Calculated properties

hafnium lanthanum aluminum zirconium oxide glass (La/(Hf+La+Al+Zr) = 0.31, Al/(Hf+La+Al+Zr) = 0.25, Zr/(Hf+La+Al+Zr) = 0.07) was studied in r2SCAN+rVV10 (remark: a learned potential made the glass; this method failed its lab check; its conductivities tend to be low), where its AF thermal conductivity at 300 K equals 0.771 W/mK and its thermal diffusivity D at T = 300 K equals 0.333 mm²/s.
Within SOGGA, TaIr5 [C2/m] is found to have a volume per atom of 14.4 A^3/atom.
Within r2SCAN meta-GGA, Mg₂HfAl [P4/mmm, #123] is found to have a density of electronic states g(E) within roughly 0.2 eV on either side of the Fermi level of 0.400 states/eV per atom and an average vF of 5.695 10⁵ m/s.
Within r2SCAN meta-GGA, MgAu₂Ga [P6₃/mmc, #194] is found to have a L* of 85, a CIELAB red-green coordinate a* of -4, a colour coordinate b* of 8 and a CIE 1976 a,b chroma of 9.
Within r2SCAN+rVV10, cubic NiMnSb(110)/tetragonal XeIF₇(112) is found to have a shortest interatomic distance across the interface of 1.87 angstrom and an interface dipole barrier of -2.01 eV.
Rb₅US₅ [C2/m, #12] was studied in r2SCAN+rVV10, where its calculated band gap equals 1.30 eV.
Within the study of doping limits (r2SCAN+rVV10, against HSE06's band edges), CdSb₄Te₇ [P3̄m1, #164] is found to have an n-type doping limit (E_CBM − EF) of 0.378 eV and a p-type doping limit relative to the valence band maximum of 0.11 eV.
Within r2SCAN meta-GGA, Pt₃Ga₂Sb [Cmcm, #63] is found to have a real dielectric function ε1(633 nm) of -7.1 and an imaginary part of the dielectric function at 633 nm of 11.
Sr₂GeAsP [P2₁/m, #11] was studied in r2SCAN+rVV10, where its Ge 4s PDOS per atom integrated over occupied states equals 1.5, its band center ε_4s − EF of occupied Ge states equals -8.96 eV, its Ge 4p PDOS per atom integrated over occupied states equals 3.0, its As 4s PDOS per atom integrated over occupied states equals 1.7, its band center ε_4s − EF of occupied As states equals -10.51 eV and its As 4p PDOS per atom integrated over occupied states equals 4.4.
Rh₄Al₂₁ [Cmce, #64] was studied in r2SCAN meta-GGA, where its average partial charge on rhodium by Bader partitioning equals -4.98 e and its average partial charge on aluminum by Bader partitioning equals 0.95 e.
Within r2SCAN meta-GGA, CaMgAu [I4/mmm] is found to have a light transmittance τv of a 10 nm layer of 36 %, a width of the hyperbolic region of 0.00 eV and an absorptive part ε2 of the interband dielectric function averaged from 800 to 2500 nm of 41.
Within r2SCAN meta-GGA, a film of Ca₂N on GaN(0001) is found to have an interface energy E_int of 1.13 J/m².
Within r2SCAN meta-GGA, ZrTa₃Al₂ [Fmm2, #42] is found to have a volume per atom of 17.9 A^3/atom.
Within DFT (PBEsol), SrAg₂Pb₂ [P4/nmm, #129] (keeping the SrAg₂Sn₂ lattice) (remark: doubtful) is found to have a density of electronic states g(E) within roughly 0.2 eV on either side of the Fermi level of 0.479 states/eV per atom.
KCuSe [P6₃/mmc, #194] (at T = 300 K) was studied in r2SCAN meta-GGA, where its phonon thermal conductivity (κph) equals 2.8 W/mK, its phonon thermal conductivity of the isotopically pure crystal equals 2.9 W/mK, its lattice thermal conductivity at a crystallite size of 100 nm equals 2.0 W/mK, its thermal diffusivity due to phonons equals 1.7 mm²/s, its constant-volume heat capacity equals 1.66 MJ/(m³ K) and its anharmonic phonon line width in % of frequency (heat-capacity-weighted average) equals 2.6.
LaYH₄ [P4/nmm, #129] ((2,2) superlattice) was studied in r2SCAN meta-GGA, where its calculated density equals 4.803 g/cm3, its average nearest-neighbor distance ⟨dNN⟩ equals 2.324 angstrom, its unit-cell edge length a equals 3.807 angstrom, its lattice parameter c equals 11.06 angstrom, its average nearest-neighbor distance around La (CN = 8) equals 2.425 angstrom and its average nearest-neighbor distance around Y (CN = 8) equals 2.284 angstrom.